[r²SCAN] tin(IV) selenite (Sn(SeO3)2) (P21/c): dimensionless Fröhlich hole–LO-phonon coupling strength = 8.2, electron Fröhlich coupling constant = 4.0
[r²SCAN] ordered AgAlTe1.5Se0.5 (C2): dimensionless Fröhlich hole–LO-phonon coupling strength = 0.44, electron Fröhlich coupling constant = 0.25
[r²SCAN] chalcopyrite CuBS2: dimensionless Fröhlich hole–LO-phonon coupling strength = 0.25, electron Fröhlich coupling constant = 0.18
[r²SCAN] roquesite (copper indium sulfide): dimensionless Fröhlich hole–LO-phonon coupling strength = 0.50, electron Fröhlich coupling constant = 0.15
[r²SCAN] CeHf3O8 (P1): dimensionless Fröhlich hole–LO-phonon coupling strength = 3.7
[r²SCAN] ordered Hg0.25Cd0.75Te (P-43m): dimensionless Fröhlich hole–LO-phonon coupling strength = 0.83, electron Fröhlich coupling constant = 0.30